DFT results

1. BaLaMnSe3 (space group Cmcm): r2SCAN+rVV10 plasma frequency ωp 1.86 eV, √⟨v_F²⟩ 3.06 ×10⁵ m/s, λ × ρ0 46.7 ×10⁻¹⁶ Ω m², ħω_p,min 1.45 eV, maximum Drude plasma frequency 2.24 eV, electrical resistivity times electron mean free path (ρ·λ) for transport along the best axis 31.7 ×10⁻¹⁶ Ω m²
2. kyanite-type Al2GeO5: TASK calculated E_gap 5.99 eV
3. trigonal NaLiZnO2 (space group P3m1), uniaxial [0001] strain of -2.4%: r²SCAN hole effective mass (harmonic mean over directions) 1.241 mₑ, ΔE vs. the undeformed cell 2.114 meV per atom, axial stress under uniaxial loading (tensile positive) -2.461 GPa
4. rhombohedral CoNiGe2Si2 (space group R3m), (0001)-plane biaxial strain: +2%: vdW-DF2 electronic density of states near the Fermi level (within about 0.2 eV) 0.281 states/eV per atom
5. gamma-dicalcium silicate (space group Pnma), neutral O vacancy, under oxygen-rich conditions, 8d position at fractional coordinates 0.16, 0.56, 0.3: r²SCAN unrelaxed formation energy E_f 6.53 eV, change in net magnetic moment 0.0 μ_B
6. trigonal Nb6C (space group P-31m): r²SCAN electronic density of states near the Fermi level (within about 0.2 eV) 0.917 states/eV per atom
7. triclinic Cr2WF8 (space group P-1): r2SCAN+U electron DOS mass mde 27 mₑ, CB effective density of states at 300 K 3.4e+21 cm⁻³, energy distance to the next-lowest conduction band with the same spin orientation 0.69 eV, effective hole mass 16 mₑ, mdh* 17 mₑ, Nv at 300 K 1.7e+21 cm⁻³
8. AcTi4S8 (space group R-3m): r²SCAN NN Ti–S separation 2.43 angstrom, NN Ac–S separation 2.93 angstrom